Computed values

- MgCd₂ZnTe₄ (P4̄2m): DFT-r2SCAN conventional cell volume (8 atoms) 264.8 Å³, volume per atom 33.10 Å³
- MgAgZnPb (F-43m): DFT-PBEsol unit cell volume (16 atoms) 327.5 Å³, volume per atom 20.47 Å³
- AlB2-type HfB2 (P6/mmm): DFT (LDA) unit cell volume 28.67 Å³, number of formula units Z 1
- SrCu (R3̄m): rev-vdW-DF2 unit cell volume (hexagonal axes) 366.5 Å³, number of formula units Z 6
- Mg₃Ga₆As₈ (P4̄2m): DFT-r2SCAN volume of the conventional unit cell (Z = 1) 391.9 Å³
- CeTh₇O₁₆ (C2/m): DFT-r2SCAN volume of the conventional unit cell (Z = 2) 696.0 Å³
- In₂GaAlAs₄ (Pm): DFT-PBE cell volume V 212.5 Å³, number of formula units Z 1, volume per atom 26.56 Å³
- Ta₃V₂Re₆Si (Cmmm): DFT-PBEsol unit cell volume 354.4 Å³, number of formula units Z 2, volume per atom 14.77 Å³
- L12 TaRh3 (Pm-3m): DFT-PBEsol volume of the unit cell 56.90 Å³, number of atoms in the cell 4, volume per atom 14.22 Å³
- RbP2N3S (P21): r2SCAN+rVV10 unit cell volume 232.8 Å³, number of formula units Z 2
- BaMg₂Au₂ (I4/mmm): r2SCAN+SOC cell volume V (Z = 2) 250.1 Å³
- CsNO₃ (P3₁): DFT-PBEsol volume of the unit cell (Z = 9) 778.9 Å³
- NbTaV₂Si₄ (Pmmm): MACE-MPA-0 (machine-learned potential) volume of the conventional unit cell 115.2 Å³, number of formula units Z 1, volume per atom 14.40 Å³
- MnFeCoSi (F4̄3m): BEEF-vdW unit cell volume 176.3 Å³, number of formula units Z 4
- B11 TiAu (P4/nmm): PET-OMat (a learned potential that was trained on PBE), at its own relaxed structure and not DFT's cell volume 68.48 Å³, number of formula units Z 2, volume per atom 17.12 Å³
- NbMoPt₆ (P6̄m2): DFT-HSE06 unit cell volume (8 atoms) 122.1 Å³
- La₂Ni₄AgSb₃ (P4̄m2): DFT-r2SCAN unit cell volume 197.2 Å³, number of formula units Z 1
- InBN₂ (P4̄m2): DFT-PBEsol volume of the unit cell 39.70 Å³, number of atoms in the cell 4, volume per atom 9.925 Å³
- K₂PuZrTe₄ (P2/m): r2SCAN+rVV10 conventional cell volume 270.6 Å³, number of atoms in the cell 8
- SrPdSb (P-6m2): DFT-r2SCAN cell volume 81.87 Å³, number of atoms in the cell 3
- Mg5P8 (C2/m): DFT-r2SCAN unit cell volume (Z = 2) 476.8 Å³
- Fe6Co6NiPt (Amm2): EAM (force field) unit cell volume (28 atoms) 319.8 Å³, volume per atom 11.42 Å³
- LiBa3N (C2/m): DFT-r2SCAN volume of the unit cell (Z = 4) 802.6 Å³
- Y2RuOs3 (P63/mmc): DFT-r2SCAN volume of the conventional unit cell 214.1 Å³, number of atoms in the cell 12
- RbK2HgF5 (C2/c): r2SCAN+rVV10 cell volume V 635.0 Å³, number of atoms in the cell 36
- rhombohedral BaTiO₃ (R3m): DFT (LDA) volume of the unit cell (hexagonal axes) 185.8 Å³, number of atoms in the cell 15
- Tl₄La₃CeSe₈ (R3̄m): r2SCAN+rVV10 cell volume V (hexagonal axes, 48 atoms) 1513 Å³
- Ag16PbMg7Ge8O32 (I-4): DFT-r2SCAN conventional cell volume 1795 Å³, number of atoms in the cell 128, volume per atom 14.02 Å³
- MoW₇ (P4/mmm): EAM (force field) volume of the unit cell 127.0 Å³, number of atoms in the cell 8
- Pd₁₃In₅ (C2/m): DFT-r2SCAN cell volume (36 atoms) 582.8 Å³
- Nb2W2S7Te (P3m1): rev-vdW-DF2 volume of the conventional unit cell 231.5 Å³, number of formula units Z 1
- O₂IF (Cc): HSE06+D3 (remark: doubtful: two programs disagree under rev-vdW-DF2) conventional cell volume (16 atoms) 259.1 Å³, volume per atom 16.20 Å³